Crystal, Symmetry, Case, Functional, Remark, Result
Ti2O2N, P-3m1, -, r2SCAN+rVV10, the magnetic order is undecided, maximum atomic magnetic moment μ_max 0.18 μB; Js 0.13 T; magnitude of the spin polarization at the Fermi level 10 %; magnetic energy difference ΔE = E_other − EFM (lowest-energy other order) -0.3 meV per magnetic atom
RbSbAsF7, P21, -, r2SCAN+D3, -, E_f -2.54 eV/atom
CsAc2CuSe3S, Cmcm, -, r2SCAN, -, E_f -1.85 eV/atom
NaH2S(SeH), P21, -, rev-vdW-DF2, -, net spin moment 0.00 μB/atom
GeSiH, P-3m1, -, r2SCAN+rVV10, -, net spin moment 0.00 μB/atom
LiNbRhAl, F-43m, -, r2SCAN, without LO-TO splitting, top zone-centre optical mode 456 1/cm
AgCdZnF5, Pmmm, non-spin-polarized, r2SCAN+U, -, E_f -1.97 eV/atom
MnFe2TiO6, R3, -, r2SCAN+U, -, maximum atomic magnetic moment μ_max 4.08 μB; Js 0.56 T; magnetic energy difference ΔE = E_other − EFM (lowest-energy other order) -164.7 meV per magnetic atom